{"formula": "tetragonal Nb2Ga", "sg": "I4/mmm, no. 139", "xc": "PET-OMAD-S (machine-learned potential)", "cell volume V [Å³]": 101.0, "number of formula units Z": 2}
{"formula": "monoclinic Y2Zr2Se3S3", "sg": "Pm, no. 6", "xc": "r²SCAN", "cell volume V [Å³]": 256.6, "number of atoms in the cell": 10, "volume per atom [Å³]": 25.66}